Computed values

According to PBE, GaZr4Se4S4 (space group F-43m) has a total magnetic moment of 0.00 μB/formula unit.
According to r2SCAN+rVV10, YPtTiTe5 (space group C2/m) (remark: the magnetic order is undecided) has a total magnetic moment of 0.93 μB/formula unit.
At the r2SCAN level, Ba₄O₁₁Sc₂Zr₂ (space group P4/mmm, no. 123) shows a total magnetic moment of 0.00 μB/formula unit.
At the HSE06 level, Fe₄Ni₇Pd (space group P1̄, no. 2) shows a total magnetic moment of 18.89 μB/formula unit.